DFT results

Formula  Space group  Method  NLO coefficient d_powder [pm/V]  Largest nonlinear optical coefficient d with fundamental and second harmonic polarised in the same direction [pm/V]  Miller's delta [pm/V]
orthorhombic NaSi2O4(OH)·H2O  No. 43  r2SCAN meta-GGA  0.08  0.19  0.040
β-LiAsSe2  -  r2SCAN meta-GGA  166  393  0.280